First-principles data

K3AgMg4(AsO4)4·4H2O (#1)
functional: derived from HSE06, and from the study of self-trapping (r2SCAN, with the carrier's self-interaction removed), with any spin-orbit correction
calculated band gap (including any spin-orbit correction) minus the self-trapped hole level depth: 1.86 eV